First-principles data

r2SCAN run on AsMg₂N₃ [Cmc2₁] finished: effective e_33 along the optimum direction = 1.82 C/m², effective d_33 along the optimum direction = 15.6 pC/N, max. shear d coefficient = 17.1 pC/N, absolute value of the hydrostatic piezoelectric charge coefficient = 3.7 pC/N, largest longitudinal piezoelectric voltage constant = 120 mV m/N, maximum thickness-mode electromechanical coupling coefficient k_t² = 15.8 %
r2SCAN+rVV10 and r2SCAN run on InSbSe [Cm] finished: effective e_33 along the optimum direction = 0.29 C/m², effective d_33 along the optimum direction = 11.0 pC/N, max. shear d coefficient = 13.9 pC/N, absolute value of the hydrostatic piezoelectric charge coefficient = 10.9 pC/N, largest longitudinal piezoelectric voltage constant = 140 mV m/N, maximum thickness-mode electromechanical coupling coefficient k_t² = 3.7 %
r2SCAN+rVV10 and r2SCAN run on Cu₂Ga₂SeTe₃ [C2] finished: effective e_33 along the optimum direction = 0.12 C/m², effective d_33 along the optimum direction = 1.5 pC/N, max. shear d coefficient = 2.5 pC/N, absolute value of the hydrostatic piezoelectric charge coefficient = 0.3 pC/N, largest longitudinal piezoelectric voltage constant = 12.7 mV m/N, maximum thickness-mode electromechanical coupling coefficient k_t² = 0.1 %
r2SCAN+rVV10 and r2SCAN run on ordered SnSe₁.₅S₀.₅ [Pm] finished: effective e_33 along the optimum direction = 0.08 C/m², effective d_33 along the optimum direction = 1.7 pC/N, max. shear d coefficient = 3.1 pC/N, absolute value of the hydrostatic piezoelectric charge coefficient = 0.8 pC/N, largest longitudinal piezoelectric voltage constant = 16.4 mV m/N, maximum thickness-mode electromechanical coupling coefficient k_t² = 0.0 %
r2SCAN run on Ca₂N₅TaW [Cmc2₁] finished: effective e_33 along the optimum direction = 0.48 C/m², effective d_33 along the optimum direction = 13.6 pC/N, max. shear d coefficient = 26.4 pC/N, absolute value of the hydrostatic piezoelectric charge coefficient = 11.7 pC/N, largest longitudinal piezoelectric voltage constant = 93.0 mV m/N, maximum thickness-mode electromechanical coupling coefficient k_t² = 1.7 %
r2SCAN run on AgAlS₂ [P3m1] finished: effective e_33 along the optimum direction = 1.50 C/m², absolute value of the hydrostatic piezoelectric charge coefficient = 0.9 pC/N, largest longitudinal piezoelectric voltage constant = 68.6 mV m/N, maximum thickness-mode electromechanical coupling coefficient k_t² = 5.7 %, maximum thickness-shear electromechanical coupling coefficient k² = 14.6 %, largest effective transverse piezoelectric coefficient of a clamped film = 2.06 C/m²
r2SCAN run on BeGe₂N₄Zn [I-4] finished: effective e_33 along the optimum direction = 0.18 C/m², effective d_33 along the optimum direction = 0.6 pC/N, max. shear d coefficient = 1.4 pC/N, absolute value of the hydrostatic piezoelectric charge coefficient = 0.0 pC/N, largest longitudinal piezoelectric voltage constant = 6.9 mV m/N, maximum thickness-mode electromechanical coupling coefficient k_t² = 0.1 %
r2SCAN run on CdCu₂S₂Se₂Si [Fmm2] finished: effective e_33 along the optimum direction = 0.34 C/m², effective d_33 along the optimum direction = 4.1 pC/N, max. shear d coefficient = 7.7 pC/N, absolute value of the hydrostatic piezoelectric charge coefficient = 1.5 pC/N, largest longitudinal piezoelectric voltage constant = 44.1 mV m/N, maximum thickness-mode electromechanical coupling coefficient k_t² = 1.0 %
r2SCAN run on rhombohedral CsF₃Pb finished: effective e_33 along the optimum direction = 0.90 C/m², absolute value of the hydrostatic piezoelectric charge coefficient = 9.3 pC/N, largest longitudinal piezoelectric voltage constant = 331 mV m/N, maximum thickness-mode electromechanical coupling coefficient k_t² = 12.8 %, maximum thickness-shear electromechanical coupling coefficient k² = 29.6 %, largest effective transverse piezoelectric coefficient of a clamped film = 1.07 C/m²
r2SCAN run on C40 CrSi₂ finished: effective e_33 along the optimum direction = 0.00 C/m², effective d_33 along the optimum direction = 0.0 pC/N, max. shear d coefficient = 1.6 pC/N, absolute value of the hydrostatic piezoelectric charge coefficient = 0.0 pC/N, largest longitudinal piezoelectric voltage constant = 0.0 mV m/N, maximum thickness-mode electromechanical coupling coefficient k_t² = 0.0 %
r2SCAN run on FNa₅O₁₆Si₄Sm₄ [I-4] finished: effective e_33 along the optimum direction = 0.16 C/m², effective d_33 along the optimum direction = 1.8 pC/N, max. shear d coefficient = 7.4 pC/N, absolute value of the hydrostatic piezoelectric charge coefficient = 0.0 pC/N, largest longitudinal piezoelectric voltage constant = 17.7 mV m/N, maximum thickness-mode electromechanical coupling coefficient k_t² = 0.1 %
r2SCAN+rVV10 and r2SCAN run on SSn [Cmc2₁] finished: effective e_33 along the optimum direction = 1.94 C/m², effective d_33 along the optimum direction = 88.2 pC/N, max. shear d coefficient = 92.3 pC/N, absolute value of the hydrostatic piezoelectric charge coefficient = 39.8 pC/N, largest longitudinal piezoelectric voltage constant = 185 mV m/N, maximum thickness-mode electromechanical coupling coefficient k_t² = 25.7 %
r2SCAN run on NaP₂S₆Sc [Fdd2] finished: effective e_33 along the optimum direction = 0.06 C/m², absolute value of the hydrostatic piezoelectric charge coefficient = 2.9 pC/N, maximum thickness-mode electromechanical coupling coefficient k_t² = 0.2 %, maximum thickness-shear electromechanical coupling coefficient k² = 0.6 %, largest effective transverse piezoelectric coefficient of a clamped film = 0.07 C/m², maximum piezoelectric energy-harvesting figure of merit (FOM) = 0.08 GPa
r2SCAN run on AlHSiSr [P3m1] finished: effective e_33 along the optimum direction = 0.62 C/m², effective d_33 along the optimum direction = 8.9 pC/N, max. shear d coefficient = 8.7 pC/N, absolute value of the hydrostatic piezoelectric charge coefficient = 8.2 pC/N, largest longitudinal piezoelectric voltage constant = 55.3 mV m/N, maximum thickness-mode electromechanical coupling coefficient k_t² = 3.4 %
r2SCAN+rVV10 and r2SCAN run on AgSeTeY [P2₁] finished: effective e_33 along the optimum direction = 0.36 C/m², effective d_33 along the optimum direction = 5.0 pC/N, max. shear d coefficient = 13.0 pC/N, absolute value of the hydrostatic piezoelectric charge coefficient = 0.9 pC/N, largest longitudinal piezoelectric voltage constant = 30.3 mV m/N, maximum thickness-mode electromechanical coupling coefficient k_t² = 0.8 %
r2SCAN run on AsBe₂P₃Sn₂ [C2] finished: effective e_33 along the optimum direction = 0.09 C/m², effective d_33 along the optimum direction = 0.6 pC/N, max. shear d coefficient = 1.0 pC/N, absolute value of the hydrostatic piezoelectric charge coefficient = 0.4 pC/N, largest longitudinal piezoelectric voltage constant = 5.5 mV m/N, maximum thickness-mode electromechanical coupling coefficient k_t² = 0.0 %
r2SCAN run on enargite-type Cu₃PS₄ finished: effective e_33 along the optimum direction = 0.23 C/m², effective d_33 along the optimum direction = 1.9 pC/N, max. shear d coefficient = 2.5 pC/N, absolute value of the hydrostatic piezoelectric charge coefficient = 0.1 pC/N, largest longitudinal piezoelectric voltage constant = 20.5 mV m/N, maximum thickness-mode electromechanical coupling coefficient k_t² = 0.3 %
r2SCAN and HSE06 run on AlNd₃NiS₇ [P6₃] finished: effective e_33 along the optimum direction = 1.08 C/m², effective d_33 along the optimum direction = 22.0 pC/N, max. shear d coefficient = 24.1 pC/N, absolute value of the hydrostatic piezoelectric charge coefficient = 4.7 pC/N, largest longitudinal piezoelectric voltage constant = 140 mV m/N, maximum thickness-mode electromechanical coupling coefficient k_t² = 9.0 %
r2SCAN run on GeO₆ScTa [P4₂nm] finished: effective e_33 along the optimum direction = 0.85 C/m², effective d_33 along the optimum direction = 3.0 pC/N, max. shear d coefficient = 6.5 pC/N, absolute value of the hydrostatic piezoelectric charge coefficient = 2.6 pC/N, largest longitudinal piezoelectric voltage constant = 14.0 mV m/N, maximum thickness-mode electromechanical coupling coefficient k_t² = 0.9 %
r2SCAN run on NbO₇Y₃ [C222₁] finished: effective e_33 along the optimum direction = 0.25 C/m², effective d_33 along the optimum direction = 1.8 pC/N, max. shear d coefficient = 9.1 pC/N, absolute value of the hydrostatic piezoelectric charge coefficient = 0.0 pC/N, largest longitudinal piezoelectric voltage constant = 7.5 mV m/N, maximum thickness-mode electromechanical coupling coefficient k_t² = 0.1 %
r2SCAN run on BaO₉S₃ [P2₁] finished: effective e_33 along the optimum direction = 0.13 C/m², effective d_33 along the optimum direction = 5.8 pC/N, max. shear d coefficient = 12.9 pC/N, absolute value of the hydrostatic piezoelectric charge coefficient = 3.0 pC/N, largest longitudinal piezoelectric voltage constant = 114 mV m/N, maximum thickness-mode electromechanical coupling coefficient k_t² = 0.9 %
r2SCAN run on As₄BeGe₂Zn [I-4] finished: effective e_33 along the optimum direction = 0.16 C/m², effective d_33 along the optimum direction = 1.2 pC/N, max. shear d coefficient = 2.4 pC/N, absolute value of the hydrostatic piezoelectric charge coefficient = 0.0 pC/N, largest longitudinal piezoelectric voltage constant = 10.4 mV m/N, maximum thickness-mode electromechanical coupling coefficient k_t² = 0.1 %
r2SCAN run on half-Heusler ErNiSb finished: effective e_33 along the optimum direction = 0.38 C/m², effective d_33 along the optimum direction = 3.3 pC/N, max. shear d coefficient = 5.7 pC/N, absolute value of the hydrostatic piezoelectric charge coefficient = 0.0 pC/N, largest longitudinal piezoelectric voltage constant = 18.7 mV m/N, maximum thickness-mode electromechanical coupling coefficient k_t² = 0.5 %
r2SCAN+rVV10 and r2SCAN run on AgInSTe [Cc] finished: effective e_33 along the optimum direction = 0.27 C/m², effective d_33 along the optimum direction = 6.4 pC/N, max. shear d coefficient = 13.5 pC/N, absolute value of the hydrostatic piezoelectric charge coefficient = 1.1 pC/N, largest longitudinal piezoelectric voltage constant = 61.6 mV m/N, maximum thickness-mode electromechanical coupling coefficient k_t² = 0.9 %
r2SCAN run on LaO₆PdSb [P312] finished: effective e_33 along the optimum direction = 0.42 C/m², effective d_33 along the optimum direction = 4.4 pC/N, max. shear d coefficient = 9.3 pC/N, absolute value of the hydrostatic piezoelectric charge coefficient = 0.0 pC/N, largest longitudinal piezoelectric voltage constant = 31.3 mV m/N, maximum thickness-mode electromechanical coupling coefficient k_t² = 0.5 %
r2SCAN+rVV10 and r2SCAN run on GeP₂Se₆ [R3] finished: effective e_33 along the optimum direction = 0.19 C/m², effective d_33 along the optimum direction = 5.6 pC/N, max. shear d coefficient = 11.7 pC/N, absolute value of the hydrostatic piezoelectric charge coefficient = 0.9 pC/N, largest longitudinal piezoelectric voltage constant = 42.6 mV m/N, maximum thickness-mode electromechanical coupling coefficient k_t² = 0.3 %
r2SCAN run on ordered Ga₀.₂₅Al₀.₇₅As [P-43m] finished: effective e_33 along the optimum direction = 0.12 C/m², effective d_33 along the optimum direction = 1.1 pC/N, max. shear d coefficient = 1.8 pC/N, absolute value of the hydrostatic piezoelectric charge coefficient = 0.0 pC/N, largest longitudinal piezoelectric voltage constant = 10.9 mV m/N, maximum thickness-mode electromechanical coupling coefficient k_t² = 0.1 %
r2SCAN+rVV10 and r2SCAN run on Ag2TeSeS2 [Cc] finished: effective e_33 along the optimum direction = 1.09 C/m², absolute value of the hydrostatic piezoelectric charge coefficient = 54.3 pC/N, largest longitudinal piezoelectric voltage constant = 398 mV m/N, maximum thickness-mode electromechanical coupling coefficient k_t² = 32.4 %, maximum thickness-shear electromechanical coupling coefficient k² = 22.3 %, largest effective transverse piezoelectric coefficient of a clamped film = 0.73 C/m²
r2SCAN run on orthorhombic N₂SnZn [Pna2₁] finished: effective e_33 along the optimum direction = 0.94 C/m², effective d_33 along the optimum direction = 5.0 pC/N, max. shear d coefficient = 7.1 pC/N, absolute value of the hydrostatic piezoelectric charge coefficient = 0.1 pC/N, largest longitudinal piezoelectric voltage constant = 40.2 mV m/N, maximum thickness-mode electromechanical coupling coefficient k_t² = 2.6 %
r2SCAN run on Al₅P₃Se₃ [Pmm2] finished: effective e_33 along the optimum direction = 0.20 C/m², effective d_33 along the optimum direction = 2.2 pC/N, max. shear d coefficient = 4.9 pC/N, absolute value of the hydrostatic piezoelectric charge coefficient = 0.8 pC/N, largest longitudinal piezoelectric voltage constant = 28.9 mV m/N, maximum thickness-mode electromechanical coupling coefficient k_t² = 0.4 %
r2SCAN run on Ba₂MoO₅ [Pna2₁] finished: effective e_33 along the optimum direction = 2.67 C/m², effective d_33 along the optimum direction = 27.6 pC/N, max. shear d coefficient = 33.8 pC/N, absolute value of the hydrostatic piezoelectric charge coefficient = 30.2 pC/N, largest longitudinal piezoelectric voltage constant = 78.3 mV m/N, maximum thickness-mode electromechanical coupling coefficient k_t² = 18.6 %
r2SCAN run on CdCuGaS₃ [Cm] finished: effective e_33 along the optimum direction = 0.32 C/m², effective d_33 along the optimum direction = 4.1 pC/N, max. shear d coefficient = 6.7 pC/N, absolute value of the hydrostatic piezoelectric charge coefficient = 0.2 pC/N, largest longitudinal piezoelectric voltage constant = 45.7 mV m/N, maximum thickness-mode electromechanical coupling coefficient k_t² = 0.9 %